First-principles data

We ran r²SCAN+rVV10 on ThPdIn in P$\bar{6}$2m, #189 and found that its unit cell volume (9 atoms) is 207.0 Å³.
When PtAuSn$_{2}$ in P$\bar{3}$m1, #164 is calculated with r2SCAN, the unit cell volume (4 atoms) is 85.93 Å³.
We ran r2SCAN on Ho$_{2}$Co$_{15}$Ni$_{2}$ in R$\bar{3}$m, #166 and found that its unit cell volume (hexagonal axes, 57 atoms) is 710.8 Å³.
We ran r2SCAN on Ge4TeS3 in R3 and found that its unit cell volume (hexagonal axes, 24 atoms) is 599.3 Å³.
We ran PBEsol on ordered In$_{0.8}$Al$_{0.2}$As$_{0.4}$Sb$_{0.6}$ in Cm, #8 and found that its unit cell volume (20 atoms) is 616.8 Å³.
When AlZn in I4$_{1}$/amd, #141 is calculated with PBEsol, the unit cell volume (Z = 4) is 122.6 Å³ and the volume per atom is 15.32 Å³.
When BaHfS3 in Pnma is calculated with r2SCAN, the unit cell volume (Z = 4) is 489.6 Å³.
We ran r²SCAN+rVV10 on Nb2Au in P4/nmm and found that its unit cell volume (6 atoms) is 105.8 Å³.
We ran PET-MAD-S 1.6+D3(BJ) (machine-learned potential) on IrSF in P3m1, #156 and found that its unit cell volume is 46.90 Å³ and its number of formula units Z is 1.
When MgVN$_{2}$ in R$\bar{3}$m, #166 is calculated with r2SCAN, the unit cell volume (hexagonal axes) is 109.2 Å³, the number of atoms in the cell is 12 and the volume per atom is 9.100 Å³.
We ran optB88-vdW on PtTe$_{2}$ in P$\bar{3}$m1, #164 and found that its unit cell volume is 77.59 Å³ and its number of atoms in the cell is 3.
When AlTa$_{2}$C$_{3}$ in Cmcm, #63 is calculated with LDA, the unit cell volume is 247.7 Å³ and the number of formula units Z is 4.
We ran r2SCAN on Mg$_{6}$ZrS$_{8}$ in Fm$\bar{3}$m, #225 and found that its unit cell volume (60 atoms) is 1132 Å³.
We ran EAM (force field) on Ta$_{5}$WMo$_{6}$ in Immm, #71 and found that its unit cell volume (24 atoms) is 397.7 Å³ and its volume per atom is 16.57 Å³.
We ran PBEsol on xenotime-type DyAsO$_{4}$ and found that its unit cell volume (24 atoms) is 316.8 Å³ and its volume per atom is 13.20 Å³.
We ran PET-OMat-S (machine-learned potential) on Al3PSb2 in Imm2 and found that its unit cell volume is 320.1 Å³ and its number of formula units Z is 2.